DFT results

Within r2SCAN with HSE06 band edges, an In-on-Cu antisite in Cu2HgIn2S5 in Cm (Wyckoff position 2a (0, 0, 0)) (remark: further charges may be stable) is found to have an E(2+/+) - E_VBM of 0.72 eV, an E_CBM - E(2+/+) of 0.02 eV, an E(+/0) - E_VBM of 0.74 eV and an E_CBM - E(+/0) of 0.01 eV.
A Ga vacancy in strontium gallate (SrGa2O4) in P2_1 (Wyckoff position 2a (0.29, 0.33, 0.81)) was studied in HSE06, where its E(3+/2+) - E_VBM equals 0.81 eV, its E_CBM - E(3+/2+) equals 4.00 eV, its E(2+/+) - E_VBM equals 1.35 eV, its E_CBM - E(2+/+) equals 3.46 eV, its E(+/−) - E_VBM equals 1.85 eV and its E_CBM - E(+/−) equals 2.96 eV.
I replacing Se in CsTeSe3 in P2_1/c (Wyckoff position 4e at (0.35, 0.01, 0.71)) was studied in DD-RSH-CAM, where its E(+/−) - E_VBM equals 0.62 eV and its E_CBM - E(+/−) equals 0.87 eV.
Within DD-RSH-CAM, a N interstitial in B-tantala is found to have an E(0/−) - E_VBM of 3.78 eV, an E_CBM - E(0/−) of 1.93 eV, an E(−/3−) - E_VBM of 4.55 eV and an E_CBM - E(−/3−) of 1.16 eV.
In the lab, SiC (4H, P63mc) shows a defect level below the conduction band of 275 meV (for S, donor, hexagonal site (assignment uncertain), Hall effect). S replacing C in 4H-silicon carbide was studied in HSE06, where its E(2+/+) - E_VBM equals 2.57 eV, its E_CBM - E(2+/+) equals 0.57 eV, its E(+/0) - E_VBM equals 2.77 eV and its E_CBM - E(+/0) equals 0.37 eV.
Interstitial O in Ga2Si2O7 in P2_1/c was studied in HSE06, where its E(2+/+) - E_VBM equals 0.76 eV, its E_CBM - E(2+/+) equals 5.07 eV, its E(+/0) - E_VBM equals 1.37 eV, its E_CBM - E(+/0) equals 4.46 eV, its E(0/2−) - E_VBM equals 3.11 eV and its E_CBM - E(0/2−) equals 2.72 eV.
Within r2SCAN with HSE06 band edges, a H interstitial in sodium arsenide (Na3As) in P6_3/mmc is found to have an E(+/0) - E_VBM of 0.73 eV and an E_CBM - E(+/0) of 0.01 eV.
Within PBE0, Mg on Zr's site in monoclinic ZrO2 in P21/c is found to have an E(0/2−) - E_VBM of 1.74 eV.
Within DD-RSH-CAM, a Ga-on-Zn antisite in La3ZnGaSe7 in P6_3 is found to have an E(+/0) - E_VBM of 1.33 eV, an E_CBM - E(+/0) of 1.36 eV, an E(0/−) - E_VBM of 1.62 eV and an E_CBM - E(0/−) of 1.07 eV.
Interstitial H in CuAlGeS4 in I-4 was studied in HSE06, where its E(+/−) - E_VBM equals 1.97 eV and its E_CBM - E(+/−) equals 1.00 eV.
Within HSE06, Si replacing Sb in double perovskite Ca2ScSbO6 is found to have an E(0/−) - E_VBM of 1.29 eV and an E_CBM - E(0/−) of 4.49 eV.
Within HSE06, interstitial H in La2ZnTiO6 in P21/c is found to have an E(+/0) - E_VBM of 3.80 eV, an E_CBM - E(+/0) of 0.89 eV, an E(0/−) - E_VBM of 3.88 eV and an E_CBM - E(0/−) of 0.81 eV.
Within r2SCAN with HSE06 band edges, interstitial H in CaAgSb in Pnma is found to have an E(0/−) - E_VBM of 0.01 eV and an E_CBM - E(0/−) of 0.41 eV.
Interstitial O in AgIn(SO4)2 in C2/m was studied in HSE06 (remark: further charges may be stable), where its E(0/−) - E_VBM equals 1.39 eV, its E_CBM - E(0/−) equals 2.92 eV, its E(−/2−) - E_VBM equals 3.53 eV and its E_CBM - E(−/2−) equals 0.78 eV.
A N interstitial in a-Sr20Ti20O60 (site-to-site average) was studied in HSE06 (remark: this method failed its lab check; a learned potential made the glass), where its E(0/3−) - E_VBM equals 3.14 eV, its E_CBM - E(0/3−) equals 1.67 eV, its E(+/3−) - E_VBM equals 2.96 eV and its E_CBM - E(+/3−) equals 1.85 eV.
Y replacing Al paired with C replacing Al in corundum (aluminum oxide) was studied in PBE0 (remark: C_Al–Y_Al(-4) has rearranged away from the named sites; the host may rearrange around C_Al–Y_Al(-4); C_Al–Y_Al(-5) can rearrange into a lower defect; C_Al–Y_Al(-5) has rearranged away from the named sites; the host may rearrange around C_Al–Y_Al(-5); C_Al–Y_Al(-5) may not be converged), where its E(4−/5−) - E_VBM equals 7.14 eV.
A Ba vacancy in Na2Ba2UO2S4 in P-1 was studied in HSE06, where its E(4+/2+) - E_VBM equals 0.11 eV, its E_CBM - E(4+/2+) equals 2.45 eV, its E(0/2−) - E_VBM equals 1.29 eV and its E_CBM - E(0/2−) equals 1.27 eV.
Within r2SCAN+rVV10 with HSE06 band edges, O replacing As in ordered In0.875Al0.125As in F-43m (Wyckoff position 16e at (0.88, 0.88, 0.88)) (remark: further charges may be stable) is found to have an E(+/0) - E_VBM of 0.69 eV and an E_CBM - E(+/0) of 0.00 eV.
Interstitial S in yttrium thiophosphate (YPS4) in I4_1/acd was studied in DD-RSH-CAM, where its E(2+/0) - E_VBM equals 1.20 eV, its E_CBM - E(2+/0) equals 2.55 eV, its E(0/2−) - E_VBM equals 2.91 eV and its E_CBM - E(0/2−) equals 0.84 eV.
Within r2SCAN+rVV10 with HSE06 band edges, a Cs vacancy in CsCdAsSe3 in P2_1/c (remark: further charges may be stable) is found to have an E(0/−) - E_VBM of 0.55 eV and an E_CBM - E(0/−) of 2.28 eV.
N replacing Se paired with Li replacing Zn in zinc-blende ZnSe in F-43m was studied in HSE06 (remark: the host may rearrange around Li_Zn–N_Se(+1)), where its E(+/−) - E_VBM equals 0.16 eV and its E_CBM - E(+/−) equals 2.25 eV.
Mg on Al's site in ZnAl2Se4 in I-4 (site 2b at 0 0 0.5) was studied in r2SCAN with HSE06 band edges (remark: further charges may be stable), where its E(0/−) - E_VBM equals 0.79 eV and its E_CBM - E(0/−) equals 2.51 eV.
Within r2SCAN with HSE06 band edges, a Cu vacancy in stannite copper zinc tin sulfide is found to have an E(0/−) - E_VBM of 0.07 eV and an E_CBM - E(0/−) of 1.08 eV.
Li replacing Zn in Zn3SeS2 in Cc (Wyckoff position 4a (0.02, 0.24, 0.5)) was studied in r2SCAN with HSE06 band edges, where its E(0/−) - E_VBM equals 0.10 eV and its E_CBM - E(0/−) equals 2.89 eV.
A Pd-on-Cu antisite in roterbärite (BiCuPdSe3) was studied in r2SCAN with HSE06 band edges, where its E(+/0) - E_VBM equals 0.44 eV, its E_CBM - E(+/0) equals 0.56 eV, its E(0/−) - E_VBM equals 0.60 eV and its E_CBM - E(0/−) equals 0.40 eV.
Within DD-RSH-CAM, Si replacing Ga in orthorhombic silver thiogallate is found to have an E(+/0) - E_VBM of 2.91 eV and an E_CBM - E(+/0) of 0.03 eV.
Within DD-RSH-CAM, P replacing Si in silver metasilicate (Ag2SiO3) in P2_12_12_1 is found to have an E(+/0) - E_VBM of 3.06 eV and an E_CBM - E(+/0) of 0.09 eV.
Ga on P's site in zinc-blende GaP in F-43m was studied in r2SCAN with HSE06 band edges, where its E(−/2−) - E_VBM equals 1.40 eV and its E_CBM - E(−/2−) equals 0.86 eV.
Interstitial N paired with B replacing Ga in wurtzite gallium(III) nitride in P6_3mc was studied in HSE06, where its E(3+/2+) - E_VBM equals 0.25 eV, its E_CBM - E(3+/2+) equals 2.95 eV, its E(2+/+) - E_VBM equals 0.90 eV, its E_CBM - E(2+/+) equals 2.30 eV, its E(+/0) - E_VBM equals 1.48 eV and its E_CBM - E(+/0) equals 1.72 eV.
Within HSE06, an Au vacancy in Sm3Au3Bi4 in I-43d (remark: 4f levels left out) is found to have an E(0/−) - E_VBM of 0.00 eV and an E_CBM - E(0/−) of 0.77 eV.
Within r2SCAN+rVV10 with HSE06 band edges, Cl replacing O in α-platinum(IV) oxide in P6_3mc (2b site (1/3, 2/3, 0.39)) (remark: further charges may be stable) is found to have an E(+/0) - E_VBM of 2.01 eV and an E_CBM - E(+/0) of 1.03 eV.
Within HSE06, an O vacancy in haidingerite (CaHAsO4·H2O) (remark: further charges may be stable) is found to have an E(2+/0) - E_VBM of 3.39 eV and an E_CBM - E(2+/0) of 2.88 eV.